PET-OMat-S (machine-learned potential) predicts that Cu6S3SeTe2 (space group P3m1) has a unit cell volume (Z = 1) of 244.2 Å³.